Calculated properties

Ba8In6O17 in C2/m, #12 | r²SCAN | elastic stiffness constant C44: 40.5 GPa | elastic stiffness constant C55: 46.2 GPa | elastic stiffness constant C66: 37.3 GPa | elastic stiffness constant C15: -14.9 GPa | elastic stiffness constant C25: -9.8 GPa | elastic stiffness constant C35: -14.1 GPa
aluminium cyclohexaphosphate (AlP3O9) | r²SCAN | elastic stiffness constant C11: 155 GPa | elastic stiffness constant C12: 28.7 GPa | elastic stiffness constant C13: 36.2 GPa | elastic stiffness constant C22: 106 GPa | elastic stiffness constant C23: 25.4 GPa | elastic stiffness constant C33: 132 GPa